CoS2 (Pa-3), (001) surface, 5.4 Å film by PBE => net magnetic moment μ 0.3 μB/atom
Cs2Po (P42/mnm) by r²SCAN+rVV10 => net magnetic moment μ 0.0 μB/atom
K2TiO3 (Cmcm) by HSE06 => net magnetic moment μ 0.0 μB/atom
spinel-type Fe2AlO4 by PBE => net magnetic moment μ 1.3 μB/atom
Rb2PtC2 (P-3m1) by r²SCAN+rVV10 => net magnetic moment μ 0.0 μB/atom
RbCd(NO2)3 (C2) by r²SCAN => net magnetic moment μ 0.0 μB/atom
NaCu4Sb2 (R-3m) by r²SCAN+rVV10 => net magnetic moment μ 0.0 μB/atom
MoTcCl7 (P1) by r²SCAN+rVV10 => net magnetic moment μ 0.0 μB/atom
KCrCl3 (Pnma) by r²SCAN+rVV10 => net magnetic moment μ 0.8 μB/atom
HgScSI (Pmmn) by r²SCAN+D4 => net magnetic moment μ 0.0 μB/atom
Ni2CoWO6 (R3) by r²SCAN (remark: the magnetic order is undecided) => net magnetic moment μ 0.3 μB/atom
Th2Bi (P4/nmm) by r²SCAN+rVV10 => net magnetic moment μ 0.0 μB/atom